formula  space group  functional  imaginary part of the interband dielectric function at 3 eV  imaginary part of the interband dielectric function at 5 eV
CaRhZn₂Ga  Imm2  DFT (r2SCAN)  9.5  4.7